Fe5B3 in No. 140 / r²SCAN / net moment: 11.56 μB/formula unit
rocksalt LaSb in No. 225 / rev-vdW-DF2 / net moment: 0.00 μB/formula unit
Gd2PbTe4 in No. 10 / r2SCAN+rVV10 / net moment: 0.00 μB/formula unit
Mn4OF6 in P42/nmc / HSE06 / net moment: 0.00 μB/formula unit
Nb4CuSi in P4/mcc / PBEsol / net moment: 0.00 μB/formula unit
TaZn4Cd11Te16 in No. 8 / r2SCAN+rVV10 (remark: the magnetic order is undecided) / net moment: 2.98 μB/formula unit
Fe2MnSi in No. 123 / r²SCAN / net moment: 7.22 μB/formula unit
V2LiCsCl6 in No. 187 / r2SCAN+rVV10 / net moment: 0.00 μB/formula unit
Cs3PdAu in Pnma / PBE / net moment: 0.00 μB/formula unit
MoNiCo2O6 in No. 146 / PBEsol (remark: another spin order may be lower) / net moment: 3.95 μB/formula unit
Ir2LiO6 in No. 150 / r²SCAN (remark: the magnetic order is undecided) / net moment: 0.02 μB/formula unit
AlMg2AsN4 in No. 31 / r²SCAN / net moment: 0.00 μB/formula unit